Simulation summary

| Compound | Space group | Functional | Strongest IR peak position [1/cm] | Infrared intensity I_IR of the strongest IR-active phonon [km/mol] | Combined IR intensity of all vibrational modes [km/mol] | Largest ω_LO among the polar modes [1/cm] |
|---|---|---|---|---|---|---|
| Mn3Cr2Ge3O12 | Ia-3d, no. 230 | r2SCAN+U and HSE06 | 711 | 3024 | 13618 | 824 |
| Ca4Ru2O9 | P21/c, no. 14 | r2SCAN and HSE06 | 555 | 2213 | 18550 | 775 |
| BaV2O6 | P21/c, no. 14 | r²SCAN | 481 | 2803 | 12781 | 989 |
| bixbyite-type Tb2O3 | - | r²SCAN | 276 | 1705 | 3960 | 601 |
| K3O(NO2) | I4cm, no. 108 | r²SCAN | 1230 | 1089 | 2589 | 1255 |
| LaBiO4 | P21/c, no. 14 | r²SCAN | 291 | 837 | 5202 | 652 |
| RbCd(CO3)F | P-6c2, no. 188 | r²SCAN | 1436 | 2806 | 3661 | 1522 |
| AgGeSbO5 | C2/c | r²SCAN | 754 | 939 | 5344 | 855 |